formula & symmetry & system & method & remark & result \\
\hline
Al3P2Sb & P-4m2 & - & PBEsol & - & lowest Γ-point phonon frequency excluding acoustic modes (imaginary reported as negative) 47.94 cm^-1 \\
MgZrZn2 & P4/mmm & - & r2SCAN & - & zirconium 4d density of states at the Fermi energy per eV per zirconium atom 1.26; zinc 3d density of states at the Fermi energy per eV per zinc atom 0.012 \\
triclinic Sc$_2$Te$_3$ & P$\bar{1}$, #2 & - & r2SCAN+rVV10 & - & effective mass of electrons at an angle of 9° to the normal of the (100) plane 0.45 m_e; effective electron mass along a direction 4° from [010] 0.58 m_e; effective electron mass along c* 5.0 m_e \\
Ba2OSe & Pmn21 & O vacancy & r2SCAN+rVV10 with HSE06 band edges & further charges may be stable & transition level ε(2+/+) measured from the VBM 1.24 eV; transition level ε(2+/+) measured down from the CBM 1.66 eV; transition level ε(+/0) measured from the VBM 2.42 eV \\
tetragonal BaMg$_2$Sb$_2$ & I4/mmm, #139 & - & r2SCAN+rVV10 & - & barium phonon band centre 59 cm^-1; magnesium phonon band centre 224 cm^-1; antimony phonon band centre 98 cm^-1 \\
trigonal Cr$_3$GaCN & P$\bar{3}$m1, #164 & - & r2SCAN & - & Cr 3d orbital occupancy per atom 4.8; normalized first moment of the occupied Cr 3d projected density of states about E$_F$ -2.89 eV; Ga 4s orbital occupancy per atom 1.1; normalized first moment of the occupied Ga 4s projected density of states about E$_F$ -6.82 eV; Ga 4p orbital occupancy per atom 2.2; normalized first moment of the occupied Ga 4p projected density of states about E$_F$ -3.75 eV \\
monoclinic Ca$_3$ZnGa$_3$ & C2/m, #12 & - & r2SCAN & - & C11 77.2 GPa; C12 30.4 GPa; C13 30.0 GPa; C22 78.5 GPa; C23 28.4 GPa; C33 84.3 GPa \\
TiCo7 & P-6m2 & -0.75% biaxial strain in the (0001) plane & PBEsol & doubtful & magnetic moment 1.01 μB/atom \\
hexagonal LaRh$_2$Zn$_3$ & P6/mmm, #191 & +1% uniaxial strain along [1-100] & r2SCAN & - & lowest Γ-point phonon frequency excluding acoustic modes (imaginary reported as negative) 85.02 cm^-1 \\
orthorhombic Cs$_4$Cu$_2$PSb & Amm2, #38 & - & PET-OMat-S (machine-learned potential) & - & lowest Γ-point phonon frequency excluding acoustic modes (imaginary reported as negative) 34.47 cm^-1 \\
orthorhombic Ag$_3$PTe$_4$ & Pmn2$_1$, #31 & - & r2SCAN+SOC & The undoped crystal's own electrons and holes change the coefficient by 10 μV/K or more up to 10¹⁸ per cm³ at 300 K, up to 10¹⁹ at 600 K and up to 10²⁰ at 900 K, and the second set's often at heavier doping and lower temperature too. Those values hang on the gap, and on giving electrons and holes the same relaxation time. r2SCAN usually makes a gap too narrow. HSE06 gives these bands a gap of 0.52 eV & intrinsic a-axis conductivity per unit relaxation time (σ$_a$/τ) at T = 900 K 3.8 ×10¹⁸ per Ω m s; intrinsic b-axis conductivity per unit relaxation time (σ$_b$/τ) at T = 600 K 0.48 ×10¹⁸ per Ω m s; intrinsic b-axis conductivity per unit relaxation time (σ$_b$/τ) at T = 900 K 1.4 ×10¹⁸ per Ω m s \\
monoclinic Na$_2$InUCl$_8$ & P2/m, #10 & - & r2SCAN+U & - & volume per atom 27.6 Å³/atom \\
Sr(H2S)(SH)2 & Pmc21 & - & r2SCAN+rVV10 & - & in-plane m$_e$* 1.4 m_e; electron density-of-states effective mass 1.0 m_e; effective density of states for electrons at T = 300 K 2.5e+19 cm^-3; energy of the next conduction band above the lowest one 0.47 eV; m$_h$* 5.3 m_e; in-plane hole effective mass 4.2 m_e \\
orthorhombic SrAg$_2$AlS$_4$ & I222, #23 & - & r2SCAN & - & average Bader charge of Ag 0.45 e; average Bader charge of Sr 1.58 e; average Bader charge of Al 2.34 e; average Bader charge of S -1.21 e \\
tetragonal La$_2$Cu$_4$AgGe$_3$ & P$\bar{4}$m2, #115 & - & r2SCAN & - & 450 nm reflectance 47 %; 550 nm reflectance 47 %; 633 nm reflectance 51 %; 650 nm reflectance 52 % \\
tetragonal VMnPd$_6$ & P4/mmm, #123 & - & r2SCAN & - & log-log slope of magnetic moment versus volume 0.95; B 169 GPa \\
tetragonal CeSnO$_4$ & P4/nmm, #129 & 2 + 2 superlattice & r2SCAN & - & formation enthalpy -2.57 eV atom⁻¹ \\
monoclinic TlPS$_2$Se$_2$ & C2, #5 & - & PET-OMAD-S+D3(BJ) (machine-learned potential) & - & modulus of rigidity (Hill average) 12.53 GPa; Hill-averaged Young's modulus 32.66 GPa; ν (Hill average) 0.304; isotropic aggregate V$_P$ 2.906 km/s; v$_t$ (polycrystal) 1.543 km/s; Debye temperature from elastic constants 177.8 K \\
SrCaN & P21/m & - & r2SCAN+rVV10 & - & daylight transmittance of a 10 nm film 64 %; spectral width of the hyperbolic regime 0.93 eV; average interband dielectric loss factor ε″ over the 800–2500 nm band 0.18 \\
trigonal W$_2$V$_2$SSe$_7$ & P3m1, #156 & - & PBEsol+DMFT & - & largest paramagnetic-state d-shell local moment at long times 0.573 Bohr magnetons; maximum short-time (τ = 0) d-shell moment 1.871 Bohr magnetons; mass enhancement m*/m 1.522 \\
orthorhombic TiTa$_2$C & Cmmm, #65 & - & r2SCAN, for the best-conducting or the mean polarisation & above a zero of ε1 at 1.55 eV that is too damped to count & lowest plasmon energy (best-conducting or mean polarization) 20.06 eV \\
monoclinic Sb$_2$AsSe$_2$ & C2/m, #12 & As_Sb–Sb_As double antisite, charge: 0 & r2SCAN+rVV10 & - & energy cost of swapping two nearby atoms 0.25 eV \\
hexagonal Sc$_4$SnC$_2$Sb & P$\bar{6}$m2, #187 & - & r2SCAN & - & optical dielectric constant (real part, 633 nm) -0.25; ε$_2$ at 633 nm 17 \\
BaYF5 & C2/c & holes & HSE06+SOC & The holes are so heavy that they may hop rather than move in bands, which the calculation assumes & Seebeck coefficient at 900 K and a carrier concentration of 1e+18 cm⁻³ 874 μV K⁻¹; Seebeck coefficient at 900 K and a carrier concentration of 1e+19 cm⁻³ 676 μV K⁻¹; Seebeck coefficient at 900 K and a carrier concentration of 1e+20 cm⁻³ 478 μV K⁻¹; Seebeck coefficient at 900 K and a carrier concentration of 1e+21 cm⁻³ 283 μV K⁻¹ \\
SrMnRhAs2 & F222 & - & PBEsol & - & volume per atom 19.0 Å³/atom \\
monoclinic HfB$_2$O$_5$ & P2$_1$/c, #14 & - & r2SCAN & - & frequency of the highest polar LO mode 1314 cm^-1 \\
cubic Cs$_2$NaUBr$_6$ & Fm$\bar{3}$m, #225 & - & r2SCAN+U & - & barycentre of the filled part of the Br 4p band referenced to the valence band edge E$_v$ -3.42 eV \\
monoclinic CaMn$_5$Cl$_{12}$ & C2/m, #12 & - & r2SCAN+U+rVV10 shifted to the HSE06 gap & - & long-wavelength refractive index 1.79; optical dielectric constant 3.22; n(589 nm) 1.82; birefringence in the long-wavelength limit 0.045; Δn(589 nm) 0.048; Abbe's number 41 \\
trigonal Ta$_2$Nb$_2$VN$_5$ & P3m1, #156 & - & r2SCAN & - & unit-cell parameter a 2.912 Å; length of lattice vector c 14.16 Å; theoretical density 10.68 g/cm3; ⟨d$_{NN}$⟩ 2.186 Å \\
tetragonal AgCuCdSnSe$_4$ & I$\bar{4}$, #82 & - & HSE06+D3 & - & theoretical band gap 0.78 eV \\
triclinic Ti$_4$TaNb$_2$ & P$\bar{1}$, #2 & - & r2SCAN & - & 450 nm reflectance 49 %; 550 nm reflectance 51 %; 633 nm reflectance 57 %; 650 nm reflectance 58 % \\
melt-quenched amorphous Si$_{0.47}$Mg$_{0.31}$Y$_{0.22}$O$_x$ & - & - & HSE06 & a learned potential made the glass & theoretical energy gap including band tails 5.622 eV \\